DFT results

CsRb2NpO5 (No. 71) was studied in r2SCAN, where its nearest-neighbour Np–O distance equals 1.95 Å, its nearest-neighbour Rb–O distance equals 2.86 Å and its nearest-neighbour Cs–O distance equals 3.25 Å.
Within HSE06 + SOC, negative charge carriers (e⁻) in Sr4SnTe5 (No. 139) is found to have a maximum power factor divided by relaxation time at 300 K of 13 ×10¹⁰ W/(m K² s), a maximum power factor divided by relaxation time at 600 K of 37 ×10¹⁰ W/(m K² s) and a maximum power factor divided by relaxation time at 900 K of 66 ×10¹⁰ W/(m K² s).
Within r2SCAN, Y4MgAl2 (No. 166) is found to have a cell volume per atom of 27.0 Å^3/atom.
Within r²SCAN+U, a neutral Co vacancy in BaCoP2O7 (P-1) (Co-rich) is found to have an energy of formation of 4.97 eV.
HgGaAlTe4 (I-4) was studied in HSE06, where its calculated lowest direct bandgap equals 1.91 eV, its bandgap calculated with spin–orbit coupling (SOC) equals 1.60 eV and its calculated lowest direct energy gap with spin–orbit effects equals 1.60 eV.
Within r²SCAN+rVV10, a film of cubic V(100) on hexagonal AlN(10-10) (remark: this method failed a lab check: work of separation) is found to have a work of separation of 2.79 J m⁻².
the Pt(111)/K-terminated cubic perovskite-structured KMgF3(001) interface was studied in r²SCAN+rVV10 with HSE06 band edges, where its n-type Schottky barrier height equals 6.40 eV.
Within r²SCAN+rVV10, AlWReO8 (No. 156) is found to have an electron effective mass in the ab plane of 7.5 m_e and an electron effective mass along the c axis of 7.3 m_e.
Hf2CTe (No. 160) was studied in r2SCAN, where its mean atoms-in-molecules (AIM) charge on Hf equals 1.70 e, its mean atoms-in-molecules (AIM) charge on C equals -2.27 e and its mean atoms-in-molecules (AIM) charge on Te equals -1.13 e.
The (001) surface of CsEuBr3 (Pnma) (ending in 2 Br over Br, from the bulk band edges) was studied in r²SCAN+rVV10, where its surface electron affinity (EA) equals 2.14 eV.
Sr2Zn4Sn3Bi (No. 115) was studied in r2SCAN, where its mean atoms-in-molecules (AIM) charge on Sr equals 1.42 e, its mean atoms-in-molecules (AIM) charge on Zn equals -0.10 e, its mean atoms-in-molecules (AIM) charge on Sn equals -0.66 e and its mean atoms-in-molecules (AIM) charge on Bi equals -0.49 e.
Rb4IrF10 (No. 87) was studied in r2SCAN, where its nearest-neighbour Ir–F distance equals 1.99 Å and its nearest-neighbour Rb–F distance equals 2.69 Å.